Computed values

Within HSE12s, W5Fe (space group P4/mmm) is found to have a unit cell volume of 92.36 Å³, a number of atoms in the cell of 6 and a volume per atom of 15.39 Å³.
Within PBE, manganese aluminum (space group Pm-3m) is found to have a unit-cell volume (2 atoms) of 25.64 Å³.
Ni3Mn2 (space group C2/m) was studied in MEAM (force field), where its volume of the conventional unit cell (10 atoms) equals 115.4 Å³.
trilithium arsenide (space group P63/mmc) was studied in r2SCAN, where its volume of the unit cell (8 atoms) equals 127.6 Å³.
Within vdW-DF, SnPt6Ti (space group P4/mmm) is found to have a cell volume of 135.4 Å³ and a number of formula units Z of 1.
Cu3RhMg2 (space group R-3m) was studied in r2SCAN, where its volume of the unit cell (hexagonal axes, Z = 3) equals 259.9 Å³.
Within r2SCAN, HoZnPO (space group P63mc) is found to have a volume of the unit cell (16 atoms) of 259.8 Å³.
Within r²SCAN+SOC, W3Ta5N6 (space group C2/m) is found to have a volume of the unit cell of 319.5 Å³ and a number of formula units Z of 2.
Within SevenNet-l3i5 (machine-learned potential), potassium tantalum oxide (space group Amm2) is found to have a unit cell volume (10 atoms) of 131.3 Å³.
Within r2SCAN, Ti4Ir (space group I4/m) is found to have a cell volume V (Z = 2) of 160.3 Å³ and a volume per atom of 16.03 Å³.
Within PBEsol, AlGa2ScSe6 (space group R3) is found to have a unit cell volume (hexagonal axes) of 651.2 Å³ and a number of formula units Z of 3.
indium selenochloride (space group P21/c) was studied in r²SCAN+rVV10, where its conventional cell volume equals 317.6 Å³, its number of atoms in the cell equals 12 and its volume per atom equals 26.47 Å³.
AgAu8Pd2 (space group C2/m) was studied in r2SCAN, where its conventional cell volume (Z = 2) equals 373.2 Å³.
defect pyrochlore silver tantalate was studied in PBEsol, where its unit-cell volume (80 atoms) equals 1126 Å³ and its volume per atom equals 14.07 Å³.
Within HSE06, W2VMo (space group Fm-3m) is found to have a unit cell volume of 239.3 Å³, a number of atoms in the cell of 16 and a volume per atom of 14.96 Å³.
Within AM05, LiCd2InTe4 (space group I-42m) is found to have a volume of the unit cell (16 atoms) of 542.7 Å³.
Within PBE, Rh3FeAsP2 (space group Pnma) is found to have a unit cell volume of 392.6 Å³ and a number of formula units Z of 4.
Within r2SCAN, PtGeS (space group Pca21) is found to have a volume of the unit cell of 205.3 Å³ and a number of atoms in the cell of 12.
dysprosium sesquisulfide (space group Pnma) was studied in r²SCAN+D3, where its unit cell volume equals 422.0 Å³ and its number of atoms in the cell equals 20.
Within r2SCAN, Mg2B (space group R-3m) is found to have a unit cell volume (hexagonal axes) of 283.1 Å³ and a number of atoms in the cell of 18.
Within PET-OMAD-S (machine-learned potential), Al2NbTi (space group Fm-3m) is found to have a unit cell volume of 257.5 Å³ and a number of atoms in the cell of 16.
zinc blende beryllium selenide was studied in LDA, where its cell volume V equals 132.1 Å³ and its number of formula units Z equals 4.
chromium aluminium carbide MAX phase was studied in r2SCAN, where its unit cell volume (8 atoms) equals 90.16 Å³.
Cd2MgTeS2 (space group Cc) was studied in r2SCAN, where its unit cell volume equals 657.6 Å³, its number of atoms in the cell equals 24 and its volume per atom equals 27.40 Å³.